Calculations on trigonal Hg3S2Se (P3m1) with r2SCAN meta-GGA yield a volume of the unit cell (12 atoms) of 326.2 Å³ and a volume per atom of 27.18 Å³. Calculations on monoclinic Bi3SbSe3 (P2_1/m) with DFT (PBEsol) yield a volume of the unit cell of 438.3 Å³ and a number of atoms in the cell of 14. Calculations on trigonal KNaO (P3m1) with r2SCAN meta-GGA (remark: doubtful: it relaxed to a cell whose proportions differ from the given one's by over 8%) yield a volume of the unit cell (Z = 1) of 55.27 Å³. With r2SCANh, we obtain for MgAu2O4 (I41/a) a volume of the unit cell of 329.0 Å³ and a number of formula units Z of 4. With DFT (PBEsol), we obtain for tetragonal ZrTi2W (P4/mmm) a volume of the unit cell (4 atoms) of 69.88 Å³ and a volume per atom of 17.47 Å³. Calculations on rock-salt PbSe (Fm-3m) with r2SCAN+rVV10 yield a volume of the unit cell of 231.4 Å³, a number of atoms in the cell of 8 and a volume per atom of 28.92 Å³. Calculations on LiSc2Pt (Fm-3m) with WC yield a volume of the unit cell (16 atoms) of 279.0 Å³ and a volume per atom of 17.44 Å³. Calculations on tetragonal MnCoNi6 (P4/mmm) with SevenNet-l3i5 (machine-learned potential) yield a volume of the unit cell (8 atoms) of 88.53 Å³. Calculations on NbCo (Pnma) with r2SCAN+rVV10 yield a volume of the unit cell (Z = 4) of 112.3 Å³ and a volume per atom of 14.04 Å³. Calculations on Zr4Co (Ibam) with r2SCAN meta-GGA yield a volume of the unit cell of 412.6 Å³ and a number of formula units Z of 4. With MACE-MPA-0 (machine-learned potential), we obtain for monoclinic Sn2Si2SO7 (Cm) a volume of the unit cell (24 atoms) of 320.5 Å³. Calculations on cubic GaP (Pa-3) with RPBE yield a volume of the unit cell of 320.6 Å³ and a number of atoms in the cell of 16.